Computed values

With r2SCAN shifted to the HSE06 gap, we obtain for LiNbAs2O6 [C2] an E_onset (direct absorption, α = 1/μm) of 4.61 eV, a theoretical absorption onset relative to the band gap of 0.10 eV, an E_onset (direct absorption, α = 10/μm) of 4.67 eV, an optical absorption coefficient for vertical transitions at a wavelength of 589 nm of 0.00 per μm and an ideal solar conversion efficiency of a 0.5 micron thick PV cell without phonon-assisted absorption of 0.0 %. With r2SCAN+U shifted to the HSE06 gap, we obtain for K3PbMn2F9 [P-3m1] an E_onset (direct absorption, α = 1/μm) of 4.64 eV, a theoretical absorption onset relative to the band gap of 0.11 eV, an E_onset (direct absorption, α = 10/μm) of 4.67 eV, an optical absorption coefficient for vertical transitions at a wavelength of 589 nm of 0.00 per μm and an ideal solar conversion efficiency of a 0.5 micron thick PV cell without phonon-assisted absorption of 0.0 %. With r2SCAN shifted to the HSE06 gap, we obtain for Mg3B7O13F boracite an E_onset (direct absorption, α = 1/μm) of 7.64 eV, a theoretical absorption onset relative to the band gap of 0.58 eV, an E_onset (direct absorption, α = 10/μm) of 8.49 eV, an optical absorption coefficient for vertical transitions at a wavelength of 589 nm of 0.00 per μm and an ideal solar conversion efficiency of a 0.5 micron thick PV cell without phonon-assisted absorption of 0.0 %. With r2SCAN+rVV10 shifted to the HSE06 gap, we obtain for Pb2HgO2(SO4) [P-1] an E_onset (direct absorption, α = 1/μm) of 3.93 eV, a theoretical absorption onset relative to the band gap of 0.13 eV, an E_onset (direct absorption, α = 10/μm) of 4.66 eV, an optical absorption coefficient for vertical transitions at a wavelength of 589 nm of 0.00 per μm and an ideal solar conversion efficiency of a 0.5 micron thick PV cell without phonon-assisted absorption of 0.1 %. With r2SCAN+rVV10 shifted to the HSE06 gap, we obtain for monoclinic RbHgCl3 [C2/m, no. 12] an E_onset (direct absorption, α = 1/μm) of 4.09 eV, a theoretical absorption onset relative to the band gap of 0.04 eV, an E_onset (direct absorption, α = 10/μm) of 4.56 eV, an optical absorption coefficient for vertical transitions at a wavelength of 589 nm of 0.00 per μm and an ideal solar conversion efficiency of a 0.5 micron thick PV cell without phonon-assisted absorption of 0.0 %. Calculations on orthorhombic Ba2InGaO5 [Cmc21, no. 36] with r2SCAN shifted to the HSE06 gap yield an E_onset (direct absorption, α = 1/μm) of 3.88 eV, a theoretical absorption onset relative to the band gap of 0.14 eV, an E_onset (direct absorption, α = 10/μm) of 5.23 eV, an optical absorption coefficient for vertical transitions at a wavelength of 589 nm of 0.00 per μm and an ideal solar conversion efficiency of a 0.5 micron thick PV cell without phonon-assisted absorption of 0.2 %. Calculations on Tl2CrO4 [Pnma] with r2SCAN shifted to the HSE06 gap yield an E_onset (direct absorption, α = 1/μm) of 3.54 eV, a theoretical absorption onset relative to the band gap of 0.24 eV, an E_onset (direct absorption, α = 10/μm) of 3.60 eV, an optical absorption coefficient for vertical transitions at a wavelength of 589 nm of 0.00 per μm and an ideal solar conversion efficiency of a 0.5 micron thick PV cell without phonon-assisted absorption of 1.0 %. Calculations on monoclinic Sr4Sb2O9 [P21/c, no. 14] with r2SCAN shifted to the HSE06 gap yield an E_onset (direct absorption, α = 1/μm) of 4.26 eV, a theoretical absorption onset relative to the band gap of 0.49 eV, an E_onset (direct absorption, α = 10/μm) of 4.76 eV, an optical absorption coefficient for vertical transitions at a wavelength of 589 nm of 0.00 per μm and an ideal solar conversion efficiency of a 0.5 micron thick PV cell without phonon-assisted absorption of 0.0 %. With r2SCAN shifted to the HSE06 gap, we obtain for Y4O4S3 [Amm2] an E_onset (direct absorption, α = 1/μm) of 3.71 eV, a theoretical absorption onset relative to the band gap of 0.62 eV, an E_onset (direct absorption, α = 10/μm) of 3.78 eV, an optical absorption coefficient for vertical transitions at a wavelength of 589 nm of 0.00 per μm and an ideal solar conversion efficiency of a 0.5 micron thick PV cell without phonon-assisted absorption of 0.5 %. With r2SCAN+rVV10 shifted to the HSE06 gap, we obtain for C11H10O2 [P-1] an E_onset (direct absorption, α = 1/μm) of 3.53 eV, a theoretical absorption onset relative to the band gap of 0.03 eV, an E_onset (direct absorption, α = 10/μm) of 3.57 eV, an optical absorption coefficient for vertical transitions at a wavelength of 589 nm of 0.00 per μm and an ideal solar conversion efficiency of a 0.5 micron thick PV cell without phonon-assisted absorption of 1.1 %. Calculations on triclinic C13H14O2S2 [P-1, no. 2] with r2SCAN+rVV10 shifted to the HSE06 gap yield an E_onset (direct absorption, α = 1/μm) of 3.41 eV, a theoretical absorption onset relative to the band gap of 0.09 eV, an E_onset (direct absorption, α = 10/μm) of 3.47 eV, an optical absorption coefficient for vertical transitions at a wavelength of 589 nm of 0.00 per μm and an ideal solar conversion efficiency of a 0.5 micron thick PV cell without phonon-assisted absorption of 1.7 %. With r2SCAN+rVV10 shifted to the HSE06 gap, we obtain for CsKSiTeS2 [C2/m] an E_onset (direct absorption, α = 1/μm) of 3.31 eV, a theoretical absorption onset relative to the band gap of 0.42 eV, an E_onset (direct absorption, α = 10/μm) of 4.08 eV, an optical absorption coefficient for vertical transitions at a wavelength of 589 nm of 0.00 per μm and an ideal solar conversion efficiency of a 0.5 micron thick PV cell without phonon-assisted absorption of 1.9 %. Calculations on monoclinic gallium sesquisulfide [P21/c, no. 14] with r2SCAN shifted to the HSE06 gap yield an E_onset (direct absorption, α = 1/μm) of 3.67 eV, a theoretical absorption onset relative to the band gap of 0.18 eV, an E_onset (direct absorption, α = 10/μm) of 4.08 eV, an optical absorption coefficient for vertical transitions at a wavelength of 589 nm of 0.00 per μm and an ideal solar conversion efficiency of a 0.5 micron thick PV cell without phonon-assisted absorption of 0.7 %. Calculations on triclinic C29H35NO6 [P1, no. 1] with r2SCAN+rVV10 shifted to the HSE06 gap yield an E_onset (direct absorption, α = 1/μm) of 4.16 eV, a theoretical absorption onset relative to the band gap of 0.02 eV, an E_onset (direct absorption, α = 10/μm) of 4.16 eV, an optical absorption coefficient for vertical transitions at a wavelength of 589 nm of 0.00 per μm and an ideal solar conversion efficiency of a 0.5 micron thick PV cell without phonon-assisted absorption of 0.0 %. Calculations on Rb2LaYSe4 [P2/m] with r2SCAN+rVV10 shifted to the HSE06 gap yield an E_onset (direct absorption, α = 1/μm) of 3.24 eV, a theoretical absorption onset relative to the band gap of 0.41 eV, an E_onset (direct absorption, α = 10/μm) of 3.47 eV, an optical absorption coefficient for vertical transitions at a wavelength of 589 nm of 0.00 per μm and an ideal solar conversion efficiency of a 0.5 micron thick PV cell without phonon-assisted absorption of 2.3 %. Calculations on SnH5C2PO3 [Cc] with r2SCAN+rVV10 shifted to the HSE06 gap yield an E_onset (direct absorption, α = 1/μm) of 5.62 eV, a theoretical absorption onset relative to the band gap of 0.54 eV, an E_onset (direct absorption, α = 10/μm) of 5.67 eV, an optical absorption coefficient for vertical transitions at a wavelength of 589 nm of 0.00 per μm and an ideal solar conversion efficiency of a 0.5 micron thick PV cell without phonon-assisted absorption of 0.0 %. Calculations on triclinic C12H12Cu3N8 [P-1, no. 2] with r2SCAN+rVV10 shifted to the HSE06 gap yield an E_onset (direct absorption, α = 1/μm) of 3.14 eV, a theoretical absorption onset relative to the band gap of 0.09 eV, an E_onset (direct absorption, α = 10/μm) of 5.75 eV, an optical absorption coefficient for vertical transitions at a wavelength of 589 nm of 0.00 per μm and an ideal solar conversion efficiency of a 0.5 micron thick PV cell without phonon-assisted absorption of 2.0 %. Calculations on monoclinic Li2CuPtO4 [P2/m, no. 10] with r2SCAN shifted to the HSE06 gap yield an E_onset (direct absorption, α = 1/μm) of 3.43 eV, a theoretical absorption onset relative to the band gap of 0.33 eV, an E_onset (direct absorption, α = 10/μm) of 3.48 eV, an optical absorption coefficient for vertical transitions at a wavelength of 589 nm of 0.00 per μm and an ideal solar conversion efficiency of a 0.5 micron thick PV cell without phonon-assisted absorption of 1.7 %. Calculations on rhombohedral ZnMnTi2O6 [R3, no. 146] with r2SCAN+U shifted to the HSE06 gap yield an E_onset (direct absorption, α = 1/μm) of 3.43 eV, a theoretical absorption onset relative to the band gap of 0.03 eV, an E_onset (direct absorption, α = 10/μm) of 3.65 eV, an optical absorption coefficient for vertical transitions at a wavelength of 589 nm of 0.00 per μm and an ideal solar conversion efficiency of a 0.5 micron thick PV cell without phonon-assisted absorption of 1.5 %. Calculations on LiTl(BF4)2 [R-3] with r2SCAN shifted to the HSE06 gap + spin-orbit coupling yield an E_onset (direct absorption, α = 1/μm) of 7.02 eV, a theoretical absorption onset relative to the band gap of 0.21 eV, an E_onset (direct absorption, α = 10/μm) of 7.02 eV, an optical absorption coefficient for vertical transitions at a wavelength of 589 nm of 0.00 per μm and an ideal solar conversion efficiency of a 0.5 micron thick PV cell without phonon-assisted absorption of 0.0 %. With r2SCAN shifted to the HSE06 gap, we obtain for CuF2 [Pbca] an E_onset (direct absorption, α = 1/μm) of 5.02 eV, a theoretical absorption onset relative to the band gap of 0.06 eV, an E_onset (direct absorption, α = 10/μm) of 5.06 eV, an optical absorption coefficient for vertical transitions at a wavelength of 589 nm of 0.00 per μm and an ideal solar conversion efficiency of a 0.5 micron thick PV cell without phonon-assisted absorption of 0.0 %. With r2SCAN+U shifted to the HSE06 gap, we obtain for Co2(PO4)Cl [C2/c] an E_onset (direct absorption, α = 1/μm) of 4.67 eV, a theoretical absorption onset relative to the band gap of 0.17 eV, an E_onset (direct absorption, α = 10/μm) of 5.67 eV, an optical absorption coefficient for vertical transitions at a wavelength of 589 nm of 0.00 per μm and an ideal solar conversion efficiency of a 0.5 micron thick PV cell without phonon-assisted absorption of 0.0 %. With r2SCAN+U shifted to the HSE06 gap, we obtain for orthorhombic Fe2ScO2(BO3) [Pbam, no. 55] an E_onset (direct absorption, α = 1/μm) of 3.68 eV, a theoretical absorption onset relative to the band gap of 0.84 eV, an E_onset (direct absorption, α = 10/μm) of 4.38 eV, an optical absorption coefficient for vertical transitions at a wavelength of 589 nm of 0.00 per μm and an ideal solar conversion efficiency of a 0.5 micron thick PV cell without phonon-assisted absorption of 1.1 %. With r2SCAN shifted to the HSE06 gap, we obtain for tetragonal LaAgTa2O7 [I-4m2, no. 119] an E_onset (direct absorption, α = 1/μm) of 4.48 eV, a theoretical absorption onset relative to the band gap of 1.48 eV, an E_onset (direct absorption, α = 10/μm) of 5.26 eV, an optical absorption coefficient for vertical transitions at a wavelength of 589 nm of 0.00 per μm and an ideal solar conversion efficiency of a 0.5 micron thick PV cell without phonon-assisted absorption of 0.2 %.